[PET-MAD-S 1.6 (machine-learned potential)] ZrNbAl3Ga in R3m: shear sound speed (polycrystalline) = 4.109 km s⁻¹, Debye temperature ΘD from the average sound velocity = 533.1 K
[PET-MAD-S 1.6 (machine-learned potential)] Ca3HgF8 in Pm-3m: shear sound speed (polycrystalline) = 2.754 km s⁻¹, Debye temperature ΘD from the average sound velocity = 383.5 K